Computed values

[DFT (r2SCAN)] Ca2TiO4 (#139): volume of the unit cell (Z = 2) = 173.2 Å³
[DFT (PBEsol)] Ta2Ge (#140): volume of the unit cell (Z = 4) = 198.0 Å³
[hybrid DFT (HSE06)] CoRh4Ni2Cu (#99) (remark: doubtful): volume of the unit cell (Z = 1) = 103.0 Å³
[PET-OMAD-S (machine-learned potential)] La5Se4S (#139): volume of the unit cell = 534.4 Å³, number of formula units Z = 2, volume per atom = 26.72 Å³
[DFT (PBEsol)] Ta2CSi (#25): volume of the unit cell (Z = 1) = 56.70 Å³, volume per atom = 14.18 Å³
[vdW-DF2] nickel dioxide (#194): volume of the unit cell (Z = 2) = 68.86 Å³, volume per atom = 11.48 Å³
[r2SCAN+rVV10] BaSr2S3 (#194): volume of the unit cell = 345.4 Å³, number of atoms in the cell = 12
[DFT (PBEsol)] PdPtGe (#129): volume of the unit cell (6 atoms) = 93.44 Å³
[hybrid DFT (HSE06)] Zn2Ge (#225): volume of the unit cell (12 atoms) = 217.9 Å³
[DFT (PBEsol)] β-NaFeO2-type lithium thioindate: volume of the unit cell = 359.5 Å³, number of formula units Z = 4
[PET-OMat-S (machine-learned potential)] HfNb2N (P4/nmm): volume of the unit cell (Z = 2) = 122.4 Å³
[DFT (r2SCAN)] Li2Sr2AsP (#26): volume of the unit cell = 270.5 Å³, number of formula units Z = 2, volume per atom = 22.54 Å³
[DFT (r2SCAN)] ZnAl2Se4 (Pm): volume of the unit cell = 170.2 Å³, number of atoms in the cell = 7
[DFT (PBEsol)] Rh2Pd3 (#166): volume of the unit cell (hexagonal axes, Z = 3) = 211.8 Å³
[PET-OMat-S (machine-learned potential)] AgBeP (#129): volume of the unit cell (Z = 2) = 87.41 Å³
[rVV10] SnTiTe4 (#10): volume of the unit cell (6 atoms) = 187.6 Å³, volume per atom = 31.26 Å³